Simulation summary

compound & space group & method & result \\
\hline
tetragonal TaNi12Si3 & P4/mmm & r2SCAN meta-GGA & electrons per atom (filled shells, Ta 5d) 4.1; band centre from the Fermi level (filled shells, Ta 5d) -4.08 eV; electrons per atom (filled shells, Ni 3d) 8.9; band centre from the Fermi level (filled shells, Ni 3d) -2.43 eV; electrons per atom (filled shells, Si 3p) 3.0; band centre from the Fermi level (filled shells, Si 3p) -5.24 eV \\
rhombohedral Sc4MgRh2Pd & R-3m & r2SCAN meta-GGA & electrons per atom (filled shells, Sc 3d) 1.8; band centre from the Fermi level (filled shells, Sc 3d) -2.22 eV; electrons per atom (filled shells, Rh 4d) 8.4; band centre from the Fermi level (filled shells, Rh 4d) -2.75 eV; electrons per atom (filled shells, Pd 4d) 9.3; band centre from the Fermi level (filled shells, Pd 4d) -4.00 eV \\
orthorhombic Ba4Pt3Au & Pmm2 & r2SCAN meta-GGA & electrons per atom (filled shells, Ba 5p) 6.0; band centre from the Fermi level (filled shells, Ba 5p) -13.87 eV; electrons per atom (filled shells, Pt 5d) 9.5; band centre from the Fermi level (filled shells, Pt 5d) -2.51 eV; electrons per atom (filled shells, Au 5d) 9.8; band centre from the Fermi level (filled shells, Au 5d) -4.83 eV \\
monoclinic Cu2GeS3 & Cc & r2SCAN meta-GGA & electrons per atom (filled shells, Cu 3d) 9.7; band centre from the valence band top (filled shells, Cu 3d) -2.20 eV; electrons per atom (filled shells, Ge 4s) 1.3; band centre from the valence band top (filled shells, Ge 4s) -10.87 eV; electrons per atom (filled shells, Ge 4p) 2.2; electrons per atom (filled shells, S 3p) 4.7 \\
tetragonal Ti2AuAl & P4/mmm & r2SCAN meta-GGA & electrons per atom (filled shells, Ti 3d) 2.9; band centre from the Fermi level (filled shells, Ti 3d) -1.61 eV; electrons per atom (filled shells, Au 5d) 9.5; band centre from the Fermi level (filled shells, Au 5d) -5.51 eV; electrons per atom (filled shells, Al 3p) 2.6; band centre from the Fermi level (filled shells, Al 3p) -3.07 eV \\
Ti2Mn4Zn3C3 & C2/c & r2SCAN meta-GGA & electrons per atom (filled shells, Ti 3d) 2.9; band centre from the Fermi level (filled shells, Ti 3d) -2.55 eV; electrons per atom (filled shells, Mn 3d) 5.7; band centre from the Fermi level (filled shells, Mn 3d) -2.95 eV; electrons per atom (filled shells, Zn 3d) 9.9; band centre from the Fermi level (filled shells, Zn 3d) -7.52 eV \\
tetragonal HfRh4Zn2In & P4/mmm & r2SCAN meta-GGA & electrons per atom (filled shells, Hf 5d) 2.9; band centre from the Fermi level (filled shells, Hf 5d) -3.18 eV; electrons per atom (filled shells, Rh 4d) 8.5; band centre from the Fermi level (filled shells, Rh 4d) -2.47 eV; electrons per atom (filled shells, Zn 3d) 10; band centre from the Fermi level (filled shells, Zn 3d) -7.08 eV \\
cubic YCuAuIn & F-43m & r2SCAN meta-GGA & electrons per atom (filled shells, In 5s) 1.2; band centre from the Fermi level (filled shells, In 5s) -6.07 eV; electrons per atom (filled shells, In 5p) 2.6; band centre from the Fermi level (filled shells, In 5p) -2.83 eV \\
hexagonal RbPdH3 & P6_3/mmc & r2SCAN meta-GGA & electrons per atom (filled shells, Rb 4p) 6.0; band centre from the Fermi level (filled shells, Rb 4p) -12.47 eV; electrons per atom (filled shells, Pd 4d) 9.2; band centre from the Fermi level (filled shells, Pd 4d) -3.92 eV; electrons per atom (filled shells, H 1s) 1.2; band centre from the Fermi level (filled shells, H 1s) -5.26 eV \\
W3Ge & Pm-3n & r2SCAN meta-GGA & electrons per atom (filled shells, W 5d) 5.1; band centre from the Fermi level (filled shells, W 5d) -3.49 eV; electrons per atom (filled shells, Ge 4s) 1.2; band centre from the Fermi level (filled shells, Ge 4s) -10.95 eV; electrons per atom (filled shells, Ge 4p) 3.0; band centre from the Fermi level (filled shells, Ge 4p) -5.25 eV \\
tetragonal YPd2GaSi & P4/nmm & r2SCAN meta-GGA & electrons per atom (filled shells, Y 4d) 2.0; band centre from the Fermi level (filled shells, Y 4d) -2.44 eV; electrons per atom (filled shells, Pd 4d) 9.2; band centre from the Fermi level (filled shells, Pd 4d) -3.90 eV; electrons per atom (filled shells, Ga 4s) 1.1; band centre from the Fermi level (filled shells, Ga 4s) -6.69 eV \\
Cs2BeCl4 & Pnma & r2SCAN+rVV10 & electrons per atom (filled shells, Cs 5p) 6.0; band centre from the valence band top (filled shells, Cs 5p) -5.78 eV; electrons per atom (filled shells, Cl 3p) 5.6; band centre from the valence band top (filled shells, Cl 3p) -1.00 eV \\
tetragonal CuScOSe & P4/nmm & r2SCAN meta-GGA & electrons per atom (filled shells, Cu 3d) 9.8; band centre from the valence band top (filled shells, Cu 3d) -2.24 eV; electrons per atom (filled shells, Sc 3d) 1.3; band centre from the valence band top (filled shells, Sc 3d) -4.72 eV; electrons per atom (filled shells, O 2p) 4.9; band centre from the valence band top (filled shells, O 2p) -4.87 eV \\
tetragonal Sr7Sb3O2 & I4/mmm & r2SCAN+rVV10 & electrons per atom (filled shells, Sb 5s) 1.8; band centre from the Fermi level (filled shells, Sb 5s) -10.04 eV; electrons per atom (filled shells, Sb 5p) 4.9; band centre from the Fermi level (filled shells, Sb 5p) -3.21 eV; electrons per atom (filled shells, O 2p) 5.4; band centre from the Fermi level (filled shells, O 2p) -5.34 eV \\
rhombohedral Sr8PdN4 & R-3m & r2SCAN+rVV10 & electrons per atom (filled shells, Pd 4d) 9.8; band centre from the Fermi level (filled shells, Pd 4d) -2.32 eV; electrons per atom (filled shells, N 2p) 4.8; band centre from the Fermi level (filled shells, N 2p) -1.41 eV \\
monoclinic Mg2Pd8Sb & C2/m & r2SCAN meta-GGA & electrons per atom (filled shells, Pd 4d) 9.5; band centre from the Fermi level (filled shells, Pd 4d) -2.74 eV; electrons per atom (filled shells, Sb 5s) 1.6; band centre from the Fermi level (filled shells, Sb 5s) -10.23 eV; electrons per atom (filled shells, Sb 5p) 3.2; band centre from the Fermi level (filled shells, Sb 5p) -4.66 eV \\
monoclinic ZrGa2Al3 & C2/c & r2SCAN meta-GGA & electrons per atom (filled shells, Al 3p) 2.0; band centre from the Fermi level (filled shells, Al 3p) -4.20 eV \\
hexagonal Y3PdAg2In3 & P-62m & r2SCAN meta-GGA & electrons per atom (filled shells, Y 4d) 2.0; band centre from the Fermi level (filled shells, Y 4d) -2.04 eV; electrons per atom (filled shells, Pd 4d) 9.3; band centre from the Fermi level (filled shells, Pd 4d) -3.28 eV; electrons per atom (filled shells, Ag 4d) 9.7; band centre from the Fermi level (filled shells, Ag 4d) -5.38 eV \\
tetragonal Ca2MgPd4Sb3 & P-4m2 & r2SCAN meta-GGA & electrons per atom (filled shells, Pd 4d) 9.5; band centre from the Fermi level (filled shells, Pd 4d) -3.35 eV; electrons per atom (filled shells, Sb 5s) 1.6; band centre from the Fermi level (filled shells, Sb 5s) -9.96 eV; electrons per atom (filled shells, Sb 5p) 4.0; band centre from the Fermi level (filled shells, Sb 5p) -3.37 eV \\
ZnAlMoO4 & Cmcm & r2SCAN+U & electrons per atom (filled shells, O 2p) 5.2; band centre from the valence band top (filled shells, O 2p) -4.15 eV \\
monoclinic Tl2AuBr5 & C2/m & r2SCAN+rVV10 & electrons per atom (filled shells, Tl 6s) 1.9; band centre from the valence band top (filled shells, Tl 6s) -3.47 eV; electrons per atom (filled shells, Tl 6p) 0.9; electrons per atom (filled shells, Au 5d) 9.2; band centre from the valence band top (filled shells, Au 5d) -3.91 eV; electrons per atom (filled shells, Br 4p) 5.3 \\
trigonal ordered ScPt2Ga0.5Al0.5 & P-3m1 & r2SCAN meta-GGA & electrons per atom (filled shells, Sc 3d) 1.7; band centre from the Fermi level (filled shells, Sc 3d) -2.58 eV; electrons per atom (filled shells, Pt 5d) 9.0; band centre from the Fermi level (filled shells, Pt 5d) -3.68 eV; electrons per atom (filled shells, Ga 4s) 1.3; band centre from the Fermi level (filled shells, Ga 4s) -7.08 eV \\
cubic CaCu3Fe2Sb2O12 & Pn-3 & r2SCAN+U & electrons per atom (filled shells, Cu 3d) 9.2; band centre from the valence band top (filled shells, Cu 3d) -3.28 eV; electrons per atom (filled shells, Fe 3d) 5.6; band centre from the valence band top (filled shells, Fe 3d) -5.83 eV; electrons per atom (filled shells, Sb 5s) 0.7; band centre from the valence band top (filled shells, Sb 5s) -8.49 eV \\
tetragonal Ba2Pd4CuSn3 & P-4m2 & r2SCAN meta-GGA & electrons per atom (filled shells, Sn 5s) 1.6; band centre from the Fermi level (filled shells, Sn 5s) -7.40 eV; electrons per atom (filled shells, Sn 5p) 3.0; band centre from the Fermi level (filled shells, Sn 5p) -2.55 eV \\
orthorhombic CsRh2O4 & Pmmn & r2SCAN meta-GGA & electrons per atom (filled shells, Cs 5p) 5.9; band centre from the Fermi level (filled shells, Cs 5p) -8.50 eV; electrons per atom (filled shells, Rh 4d) 7.2; band centre from the Fermi level (filled shells, Rh 4d) -2.63 eV; electrons per atom (filled shells, O 2p) 4.9; band centre from the Fermi level (filled shells, O 2p) -4.13 eV \\
orthorhombic FrVOF3 & Pbam & r2SCAN+U & electrons per atom (filled shells, V 3d) 2.9; band centre from the valence band top (filled shells, V 3d) -3.21 eV; electrons per atom (filled shells, O 2p) 4.6; band centre from the valence band top (filled shells, O 2p) -3.04 eV; electrons per atom (filled shells, F 2p) 5.7; band centre from the valence band top (filled shells, F 2p) -4.37 eV \\
strontium bromapatite (Sr5(PO4)3Br) & - & r2SCAN meta-GGA & electrons per atom (filled shells, P 3p) 1.0; band centre from the valence band top (filled shells, P 3p) -4.64 eV; electrons per atom (filled shells, O 2p) 5.1; band centre from the valence band top (filled shells, O 2p) -2.33 eV; electrons per atom (filled shells, Br 4p) 5.7; band centre from the valence band top (filled shells, Br 4p) -1.44 eV \\
monoclinic SrMg2Ga2N4 & Cm & r2SCAN meta-GGA & electrons per atom (filled shells, Ga 4s) 0.8; band centre from the valence band top (filled shells, Ga 4s) -7.70 eV; electrons per atom (filled shells, Ga 4p) 1.0; band centre from the valence band top (filled shells, Ga 4p) -3.05 eV; electrons per atom (filled shells, N 2p) 4.6; band centre from the valence band top (filled shells, N 2p) -1.86 eV \\
orthorhombic TlAgUSe3 & Cmcm & r2SCAN+rVV10 & electrons per atom (filled shells, Tl 6s) 1.9; electrons per atom (filled shells, Tl 6p) 0.9; electrons per atom (filled shells, Ag 4d) 9.7; electrons per atom (filled shells, U 6d) 2.4 \\
cubic RhPdCuIn & F-43m & r2SCAN meta-GGA & electrons per atom (filled shells, In 5s) 1.1; band centre from the Fermi level (filled shells, In 5s) -6.32 eV; electrons per atom (filled shells, In 5p) 2.1; band centre from the Fermi level (filled shells, In 5p) -3.66 eV \\
rhombohedral Ca2Pd6SiB & R-3m & r2SCAN meta-GGA & electrons per atom (filled shells, Pd 4d) 9.4; band centre from the Fermi level (filled shells, Pd 4d) -3.26 eV; electrons per atom (filled shells, Si 3p) 3.1; band centre from the Fermi level (filled shells, Si 3p) -3.50 eV; electrons per atom (filled shells, B 2p) 2.5; band centre from the Fermi level (filled shells, B 2p) -4.31 eV \\
monoclinic TlPdSe & C2/m & r2SCAN+rVV10 & electrons per atom (filled shells, Tl 6s) 1.7; band centre from the Fermi level (filled shells, Tl 6s) -5.56 eV; electrons per atom (filled shells, Tl 6p) 1.2; electrons per atom (filled shells, Pd 4d) 9.1; band centre from the Fermi level (filled shells, Pd 4d) -2.89 eV; electrons per atom (filled shells, Se 4p) 4.4 \\